Simulation summary

[MACE-MPA-0 (machine-learned potential)] rhombohedral FeNiF6 (space group R-3) (remark: doubtful: it relaxed to a cell whose proportions differ from the given one's by over 8%): cell volume V (hexagonal axes, 24 atoms) = 345.8 Å³, volume per atom = 14.41 Å³
[DFT-PBEsol] orthorhombic CuBiPCl (space group Pmn2_1): cell volume V = 176.5 Å³, number of atoms in the cell = 8
[DFT-PBE] monoclinic Ag2PbO2 (space group C2/c): cell volume V (20 atoms) = 373.4 Å³
[DFT-PBEsol] orthorhombic PtCoNi2Al4 (space group Amm2): cell volume V = 196.6 Å³, number of formula units Z = 2, volume per atom = 12.29 Å³
[SevenNet-0 (machine-learned potential)] orthorhombic NbMo2 (space group Fmmm): cell volume V = 200.4 Å³, number of atoms in the cell = 12, volume per atom = 16.70 Å³
[GFN1-xTB (tight binding)] rhombohedral InGa3O6 (space group R3): cell volume V (hexagonal axes) = 331.9 Å³, number of formula units Z = 3, volume per atom = 11.06 Å³
[SevenNet-l3i5 (machine-learned potential)] tetragonal YB4 (space group P4/mbm): cell volume V (Z = 4) = 203.8 Å³
[DFT-PBEsol] orthorhombic Sn2BiScSe5 (space group Cmc2_1): cell volume V (36 atoms) = 983.5 Å³
[DFT (r2SCAN)] tetragonal Ag4Cu (space group I4/mmm): cell volume V = 161.3 Å³, number of formula units Z = 2, volume per atom = 16.13 Å³
[DFT (r2SCAN)] Cs2KMnF6 (space group I4/mmm): cell volume V = 368.8 Å³, number of atoms in the cell = 20, volume per atom = 18.44 Å³
[GFN1-xTB (tight binding)] tetragonal GeSi7 (space group I-42m): cell volume V = 356.6 Å³, number of formula units Z = 2
[r²SCAN+D3(BJ)] IrSe2 (space group R-3m): cell volume V (hexagonal axes) = 189.8 Å³, number of formula units Z = 3, volume per atom = 21.09 Å³